Simulation summary

| compound | symmetry | system | functional | result |
|---|---|---|---|---|
| SnMgAsP | Cc, no. 9 | (20-1) facet | r2SCAN | surface energy 0.7 J/m2 |
| Bi₂Mg₂Sr | P-3m1, no. 164 | - | HSE06+SOC | S (undoped, 300 K) -603 uV/K; S (undoped, 600 K) -204 uV/K; S (undoped, 900 K) -120 uV/K |